Simulation summary

PBEsol predicts that cesium dichloroiodide (CsICl2) (R-3m) has a cell volume V (hexagonal axes, 12 atoms) of 412.8 Å³ and a volume per atom of 34.40 Å³.